Calculated properties

When CdGa2S4 (I-4) at ambient pressure is measured, the heat capacity is 162 J/(mol K) (300 K) and the standard entropy is 226.1 J/(mol K) (298 K, heat capacity integration). When cadmium thiogallate (CdGa2S4) (at 1.5 GPa) is calculated with PET-OMAD-S (machine-learned potential), the lowest zone-centre optic mode frequency (negative when imaginary) is 82.27 1/cm, the average linear thermal expansion coefficient at 300 K is 7.693 ×10⁻⁶ K⁻¹, the Grüneisen coefficient at a temperature of 300 K is 0.608, the C_p at 300 K is 157.36 J/(mol K) and the third-law entropy at 298.15 K is 212.17 J/(mol K).